r2SCAN+rVV10 gives an orthorhombic yttrium fluoride (111)/bcc tantalum (110) stack (remark: this method missed its lab check) a bulk static εr of the film material along the surface normal of 11.2 and a bulk electronic dielectric constant of the film material normal to the interface of 2.57.
r2SCAN+rVV10 predicts that a cubic zirconia (110) (distorted by relaxation)/hexagonal tungsten carbide (11-20) stack (remark: this method missed its lab check) has a bulk static εr of the film material along the surface normal of 37.8 and a bulk electronic dielectric constant of the film material normal to the interface of 5.33.